DFT results

[MACE-MPA-0 (machine-learned potential)] HfTi2VO8 in Pmmm: volume of the conventional unit cell (Z = 1) = 133.8 Å³
[MACE-MPA-0 (machine-learned potential)] Li2ZnO4 in #141 (remark: doubtful): unit-cell volume (Z = 4) = 303.2 Å³
[HSE] VGe2 in #180: unit cell volume (Z = 3) = 127.6 Å³
[r2SCAN+rVV10] Re3SbTe3 in #2: volume of the unit cell = 343.6 Å³, number of atoms in the cell = 14
[r²SCAN] ZrBeB4 in #65: volume of the unit cell (Z = 4) = 207.6 Å³
[r²SCAN] C36 MgNi2 in P63/mmc: volume of the unit cell (Z = 8) = 307.0 Å³, volume per atom = 12.79 Å³
[GGA-PBE] NiAuSi4 in #123: unit cell volume = 95.05 Å³, number of formula units Z = 1
[HSE] rock-salt MgS in #225: volume of the unit cell = 140.2 Å³, number of atoms in the cell = 8